Calculated properties

* FeCo3S4 [I-42m]: rVV10 volume of the conventional unit cell (16 atoms) 258.5 Å³